{"formula": "Na2CdSnSe4", "sg": "I-4", "xc": "MACE-MPA-0 (machine-learned potential)", "volume of the unit cell [Å³]": 505.6, "number of atoms in the cell": 16}
{"formula": "LiBaSb", "sg": "P63/mmc", "xc": "r²SCAN", "volume of the unit cell (Z = 2) [Å³]": 192.8}
{"formula": "wurtzite InP", "xc": "SOGGA", "volume of the unit cell (Z = 2) [Å³]": 100.4, "volume per atom [Å³]": 25.10}
{"formula": "NiCuIn4", "sg": "I422", "xc": "r²SCAN", "volume of the unit cell [Å³]": 226.0, "number of atoms in the cell": 12}
{"formula": "Hf2NbSi2", "sg": "P4/mbm", "xc": "r²SCAN", "volume of the unit cell (Z = 2) [Å³]": 172.3, "volume per atom [Å³]": 17.23}
{"formula": "BiVO4", "sg": "P4/nbm", "xc": "MACE-MPA-0 (machine-learned potential)", "volume of the unit cell (12 atoms) [Å³]": 156.6}
{"formula": "BaMn2Cu2Sb3", "sg": "P4mm", "xc": "r²SCAN", "volume of the unit cell [Å³]": 193.7, "number of atoms in the cell": 8}
{"formula": "BaMg2N2", "sg": "P-3m1", "xc": "PBEsol", "volume of the unit cell [Å³]": 77.52, "number of atoms in the cell": 5}
{"formula": "Hf2TiN3", "sg": "P-3m1", "xc": "r²SCAN", "volume of the unit cell (Z = 1) [Å³]": 65.64, "volume per atom [Å³]": 10.94}
{"formula": "GaAl3N3P", "sg": "Amm2", "xc": "PET-OMat-S (machine-learned potential)", "volume of the unit cell (Z = 2) [Å³]": 208.2, "volume per atom [Å³]": 13.01}
{"formula": "GaAlNSb", "sg": "P2221", "xc": "r²SCAN", "volume of the unit cell (Z = 2) [Å³]": 146.5}
{"formula": "CdZn4Se5", "sg": "R3m", "xc": "r²SCAN", "volume of the unit cell (hexagonal axes) [Å³]": 716.5, "number of formula units Z": 3, "volume per atom [Å³]": 23.88}
{"formula": "C4H2S4", "sg": "P1", "xc": "rev-vdW-DF2", "volume of the unit cell (Z = 1) [Å³]": 159.0, "volume per atom [Å³]": 15.90}
{"formula": "ZrSn3Se8", "sg": "P-3m1", "xc": "HSE06+D3", "volume of the unit cell (12 atoms) [Å³]": 318.5}
{"formula": "Li7N2Cl", "sg": "R-3m", "xc": "r²SCANh", "volume of the unit cell (hexagonal axes, Z = 3) [Å³]": 351.9}
{"formula": "Al2S2Te", "sg": "C2/m", "xc": "r²SCAN+D3(BJ)", "volume of the unit cell (Z = 4) [Å³]": 476.0}